First-principles data

MoSi2-type Au2Al by DFT-r2SCAN => density ρ 14.23 g/cm3, energy above the lowest-energy combination of other phases 14 meV per atom, cohesive energy per atom 3.79 eV atom⁻¹, DOS at E_F 0.22 per eV per atom
Ba4IrPt3 in P-3m1 by DFT-r2SCAN => density ρ 9.10 g/cm3, energy above the lowest-energy combination of other phases 67 meV per atom, cohesive energy per atom 4.72 eV atom⁻¹, DOS at E_F 0.42 per eV per atom
CaCu5-type LaCu5 by DFT-PBEsol => density ρ 8.338 g/cm3, mean nearest-neighbour distance 2.575 Å, lattice parameter along the a axis 5.093 Å, lattice parameter c 4.048 Å, mean radius of the first coordination shell around the copper site 2.517 Å; vs expt.: a = 5.169 Å (CaCu5 type)
orthorhombic SiS2 by DFT-r2SCAN => density ρ 1.92 g/cm3, energy above the lowest-energy combination of other phases -440 meV per atom, cohesive energy per atom 4.28 eV atom⁻¹; vs expt.: density = 2.02 g/cm³ (orthorhombic), cohesive energy = 4.21 eV per atom (heats of formation)
MgNiPt2O6 in Cmmm by r2SCAN+U => density ρ 8.93 g/cm3, energy above the lowest-energy combination of other phases 12 meV per atom
kappa-Co3AlC in Pm-3m, spin polarization neglected by DFT-r2SCAN => density ρ 7.16 g/cm3, cohesive energy per atom 5.14 eV atom⁻¹, DOS at E_F 0.37 per eV per atom
Na2MgMn2O6 in R-3 by r2SCAN+U => density ρ 3.83 g/cm3
LiGa(PO4)F in P-1 by DFT-r2SCAN => density ρ 3.80 g/cm3, energy above the lowest-energy combination of other phases -5 meV per atom, cohesive energy per atom 5.04 eV atom⁻¹
MoN in P-6m2 by DFT-r2SCAN => density ρ 9.11 g/cm3, cohesive energy per atom 5.69 eV atom⁻¹, DOS at E_F 0.43 per eV per atom; vs expt.: MoN (hexagonal): density = 9.2 g/cm³ (298 K)
TiV2Sn in Fm-3m by DFT-r2SCAN => density ρ 6.68 g/cm3, energy above the lowest-energy combination of other phases -106 meV per atom, cohesive energy per atom 4.64 eV atom⁻¹
KTaO3 in Pm-3m by DFT-r2SCAN => density ρ 7.01 g/cm3, energy above the lowest-energy combination of other phases -86 meV per atom, cohesive energy per atom 6.39 eV atom⁻¹; vs expt.: density = 7.012 g/cm³ (cubic perovskite)
MnCo2P in I-4 by DFT-r2SCAN => density ρ 7.46 g/cm3, energy above the lowest-energy combination of other phases 106 meV per atom, cohesive energy per atom 4.39 eV atom⁻¹, DOS at E_F 0.29 per eV per atom
LaNiH3 in Pm-3m by DFT-r2SCAN => density ρ 6.68 g/cm3, energy above the lowest-energy combination of other phases 85 meV per atom, cohesive energy per atom 3.59 eV atom⁻¹, DOS at E_F 0.33 per eV per atom
MnF4 in I-42d by r2SCAN+U => density ρ 2.01 g/cm3, energy above the lowest-energy combination of other phases 24 meV per atom
TmAgTe2 in I-42d by r2SCAN+rVV10 => density ρ 6.18 g/cm3, energy above the lowest-energy combination of other phases 228 meV per atom; vs expt.: TmAgTe2 (trigonal, CuScS2 type, P3m1): density = 7.93 g/cm³ (X-ray)
MgRh2Ga in Fm-3m by DFT-r2SCAN => density ρ 8.97 g/cm3, cohesive energy per atom 4.59 eV atom⁻¹, DOS at E_F 0.28 per eV per atom